half-Heusler LiCdP | a fit to the RPA's screening (on r2SCAN's bands) | inverse range of the screening: 1.21 Å⁻¹